Calculated properties

With HSEsol, we obtain for VCo in Pm-3m a conventional cell volume of 23.70 Å³ and a number of formula units Z of 1.
Calculations on cesium tetrachlorogallate in I41/a, No. 88 with PBE yield a conventional cell volume (24 atoms) of 892.1 Å³.
With r2SCAN, we obtain for Ti5Rh4Cu in P4/mmm a conventional cell volume (Z = 1) of 146.7 Å³.
With MS2, we obtain for Cd6S2SeTe3 in Cm a conventional cell volume of 726.0 Å³, a number of atoms in the cell of 24 and a volume per atom of 30.25 Å³.